First-principles data

Q: What does r2SCAN + SOC give for p-type transport in O9Te2V2 (Fdd2)?
A: The absolute Seebeck coefficient S(T = 300 K) at doping level N = 1e+18 cm⁻³ is 687 μV/K, the absolute Seebeck coefficient S(T = 300 K) at doping level N = 1e+19 cm⁻³ is 489 μV/K, the absolute Seebeck coefficient S(T = 300 K) at doping level N = 1e+20 cm⁻³ is 292 μV/K and the absolute Seebeck coefficient S(T = 300 K) at doping level N = 1e+21 cm⁻³ is 107 μV/K.

Task: estimate the r2SCAN + SOC result for conduction-band electrons in HfO6Sr4 (R-3c).
Answer: absolute Seebeck coefficient S(T = 300 K) at doping level N = 1e+18 cm⁻³ -700 μV/K, absolute Seebeck coefficient S(T = 300 K) at doping level N = 1e+19 cm⁻³ -502 μV/K, absolute Seebeck coefficient S(T = 300 K) at doping level N = 1e+20 cm⁻³ -303 μV/K and absolute Seebeck coefficient S(T = 300 K) at doping level N = 1e+21 cm⁻³ -110 μV/K

Q: What does r2SCAN + SOC give for conduction-band electrons in In2SeTe (P-6m2) (remark: The undoped crystal's own electrons and holes change the coefficient by 10 μV/K or more up to 10¹⁸ per cm³ at 600 K and up to 10¹⁹ at 900 K, and the second set's often at heavier doping and lower temperature too. Those values hang on the gap, and on giving electrons and holes the same relaxation time. r2SCAN usually makes a gap too narrow. HSE06 gives these bands a gap of 0.59 eV)?
A: The absolute Seebeck coefficient S(T = 300 K) at doping level N = 1e+18 cm⁻³ is -204 μV/K, the absolute Seebeck coefficient S(T = 300 K) at doping level N = 1e+19 cm⁻³ is -71 μV/K and the absolute Seebeck coefficient S(T = 300 K) at doping level N = 1e+20 cm⁻³ is -22 μV/K.

Q: What does r2SCAN + SOC give for electrons in La2Pt2O7 (Fd-3m) (remark: The undoped crystal's own electrons and holes change the coefficient by 10 μV/K or more up to 10¹⁸ per cm³ at 900 K, and the second set's often at heavier doping and lower temperature too. Those values hang on the gap, and on giving electrons and holes the same relaxation time. r2SCAN usually makes a gap too narrow. HSE06 gives these bands a gap of 2.43 eV)?
A: The absolute Seebeck coefficient S(T = 300 K) at doping level N = 1e+18 cm⁻³ is -559 μV/K, the absolute Seebeck coefficient S(T = 300 K) at doping level N = 1e+19 cm⁻³ is -362 μV/K, the absolute Seebeck coefficient S(T = 300 K) at doping level N = 1e+20 cm⁻³ is -176 μV/K and the absolute Seebeck coefficient S(T = 300 K) at doping level N = 1e+21 cm⁻³ is -51 μV/K.

Task: estimate the HSE06 + SOC result for p-type transport in tetragonal HfO3Sr (I4/mcm).
Answer: absolute Seebeck coefficient S(T = 300 K) at doping level N = 1e+18 cm⁻³ 741 μV/K, absolute Seebeck coefficient S(T = 300 K) at doping level N = 1e+19 cm⁻³ 543 μV/K, absolute Seebeck coefficient S(T = 300 K) at doping level N = 1e+20 cm⁻³ 346 μV/K and absolute Seebeck coefficient S(T = 300 K) at doping level N = 1e+21 cm⁻³ 161 μV/K

Q: What does r2SCAN + SOC give for conduction-band electrons in FeP4Ru (P2/m) (remark: The undoped crystal's own electrons and holes change the coefficient by 10 μV/K or more up to 10¹⁹ per cm³ at 600 K and up to 10²⁰ at 900 K, and the second set's often at heavier doping and lower temperature too. Those values, of which some even have their sign reversed, hang on the gap, and on giving electrons and holes the same relaxation time. r2SCAN usually makes a gap too narrow. HSE06 gives these bands a gap of 1.11 eV)?
A: The absolute Seebeck coefficient S(T = 300 K) at doping level N = 1e+18 cm⁻³ is -603 μV/K, the absolute Seebeck coefficient S(T = 300 K) at doping level N = 1e+19 cm⁻³ is -405 μV/K, the absolute Seebeck coefficient S(T = 300 K) at doping level N = 1e+20 cm⁻³ is -216 μV/K and the absolute Seebeck coefficient S(T = 300 K) at doping level N = 1e+21 cm⁻³ is -77 μV/K.

Task: estimate the HSE06 + SOC result for conduction-band electrons in HO7P2Tl (P21/c).
Answer: absolute Seebeck coefficient S(T = 300 K) at doping level N = 1e+18 cm⁻³ -415 μV/K, absolute Seebeck coefficient S(T = 300 K) at doping level N = 1e+19 cm⁻³ -224 μV/K and absolute Seebeck coefficient S(T = 300 K) at doping level N = 1e+20 cm⁻³ -75 μV/K

Task: estimate the HSE06 + SOC result for holes in NiAs-type MgTe (P63/mmc).
Answer: absolute Seebeck coefficient S(T = 300 K) at doping level N = 1e+18 cm⁻³ 465 μV/K, absolute Seebeck coefficient S(T = 300 K) at doping level N = 1e+19 cm⁻³ 272 μV/K, absolute Seebeck coefficient S(T = 300 K) at doping level N = 1e+20 cm⁻³ 114 μV/K and absolute Seebeck coefficient S(T = 300 K) at doping level N = 1e+21 cm⁻³ 39 μV/K